Calculated properties

At the Hartree-Fock level, Cu2HgCl2Br2 [C2] shows a volume of the conventional unit cell of 464.6 Å³ and a number of formula units Z of 2.
According to MACE-MPA-0 (machine-learned potential), CdMg3O4 [P3m1] has a volume of the conventional unit cell (8 atoms) of 106.0 Å³.
At the SCAN level, La3SnO [Pm-3m] shows a volume of the conventional unit cell (Z = 1) of 128.0 Å³.
At the r2SCAN meta-GGA level, HfTa3N6 [P21/m] shows a volume of the conventional unit cell (Z = 2) of 217.6 Å³.